First-principles data

orthorhombic YWN3 (space group Cmme); DFT-r2SCAN; unit cell volume: 410.8 Å³; number of formula units Z: 4; volume per atom: 20.54 Å³
CaYRh4 (space group F-43m); DFT-HSE06; volume of the conventional unit cell (Z = 4): 417.9 Å³
monoclinic FeZr2S4 (space group Cm); DFT-r2SCAN; volume of the conventional unit cell: 278.9 Å³; number of atoms in the cell: 14
tetragonal lithium hexafluoromanganate(IV) (space group I-42d); DFT-r2SCAN; cell volume V: 636.5 Å³; number of formula units Z: 4; volume per atom: 17.68 Å³
cubic ScAgIn2 (space group Fm-3m); DFT-HSE06; cell volume (16 atoms): 342.9 Å³
monoclinic Hf5MoN6 (space group C2/m); DFT-r2SCAN; unit-cell volume (Z = 2): 273.1 Å³
monoclinic TaNbO2Br4I2 (space group Cm); SevenNet-0+D3(BJ) (machine-learned potential); cell volume (20 atoms): 548.0 Å³; volume per atom: 27.40 Å³
zinc blende hafnium carbide; DFT-PBEsol; conventional cell volume (8 atoms): 126.3 Å³